La₆Zn₂Ga in No. 69 / r2SCAN / magnitude of C_Q(Ga): 2.48 MHz / highest NQR transition frequency for Ga: 1.24 MHz
La2Pd3CuSn4 in P-4m2 / r2SCAN / magnitude of C_Q(Cu): 3.85 MHz / highest NQR transition frequency for Cu: 1.93 MHz
RbBiSiTe₄ in No. 11 / r2SCAN+rVV10 / magnitude of C_Q(Bi): 151 MHz / highest NQR transition frequency for Bi: 24.4 MHz / EFG V_zz (Si): 0.48 ×10²¹ V/m² / silicon electric field gradient (EFG) asymmetry parameter: 0.92
ordered In₀.₈Ga₀.₂Br in No. 87 / r2SCAN+rVV10 / magnitude of C_Q(Ga): 6.87 MHz / highest NQR transition frequency for Ga: 3.44 MHz
BaMg₂PtGa in No. 107 / r2SCAN / magnitude of C_Q(Mg): 4.49 MHz / highest NQR transition frequency for Mg: 1.33 MHz / EFG V_zz (Ga): -4.08 ×10²¹ V/m² / gallium electric field gradient (EFG) asymmetry parameter: 0.00 / magnitude of C_Q(Ga): 16.9 MHz / highest NQR transition frequency for Ga: 8.44 MHz
MgCrTeO₆ in No. 163 / r2SCAN / magnitude of C_Q(Cr): 13.8 MHz / highest NQR transition frequency for Cr: 6.92 MHz / EFG V_zz (Te): 0.41 ×10²¹ V/m² / tellurium electric field gradient (EFG) asymmetry parameter: 0.00 / EFG V_zz (O): 11.5 ×10²¹ V/m² / oxygen electric field gradient (EFG) asymmetry parameter: 0.35
Sr₂LaGaO₅ in No. 69 / r2SCAN / magnitude of C_Q(Ga): 18.7 MHz / highest NQR transition frequency for Ga: 9.38 MHz
CuInHfTe₃ in No. 11 / r2SCAN+rVV10 / magnitude of C_Q(In): 71.8 MHz / highest NQR transition frequency for In: 12.0 MHz / EFG V_zz (Hf): -7.12 ×10²¹ V/m² / hafnium electric field gradient (EFG) asymmetry parameter: 0.12 / magnitude of C_Q(Hf): 581 MHz / highest NQR transition frequency for Hf: 124 MHz
SrNiCoF₆ in No. 163 / r2SCAN+U / magnitude of C_Q(Ni): 0.728 MHz / highest NQR transition frequency for Ni: 0.364 MHz / EFG V_zz (Co): 9.78 ×10²¹ V/m² / cobalt electric field gradient (EFG) asymmetry parameter: 0.00 / magnitude of C_Q(Co): 99.3 MHz / highest NQR transition frequency for Co: 21.3 MHz
CaCu₂F₉ in No. 150 / r2SCAN / magnitude of C_Q(Cu): 30.2 MHz / highest NQR transition frequency for Cu: 16.1 MHz
V₆Mo in No. 148 / r2SCAN / magnitude of C_Q(Mo): 0.201 MHz / highest NQR transition frequency for Mo: 0.060 MHz
EuPdTl₂ in No. 63 / r2SCAN / magnitude of C_Q(Pd): 87.1 MHz / highest NQR transition frequency for Pd: 26.1 MHz / EFG V_zz (Tl): 15.1 ×10²¹ V/m² / thallium electric field gradient (EFG) asymmetry parameter: 0.56
Cs2Sr2NpO6 in C2/m / r2SCAN+U / magnitude of C_Q(Sr): 66.8 MHz / highest NQR transition frequency for Sr: 11.1 MHz
CaPd₆Bi₂ in No. 164 / r2SCAN / magnitude of C_Q(Bi): 60.1 MHz / highest NQR transition frequency for Bi: 10.0 MHz
Sc₂ZrNi₂ in No. 127 / r2SCAN / magnitude of C_Q(Zr): 18.9 MHz / highest NQR transition frequency for Zr: 5.68 MHz / EFG V_zz (Ni): 7.16 ×10²¹ V/m² / nickel electric field gradient (EFG) asymmetry parameter: 0.38 / magnitude of C_Q(Ni): 28.0 MHz / highest NQR transition frequency for Ni: 14.4 MHz
HfTi₂Te₄ in No. 12 / r2SCAN+rVV10 / magnitude of C_Q(Ti): 16.9 MHz / highest NQR transition frequency for Ti: 3.56 MHz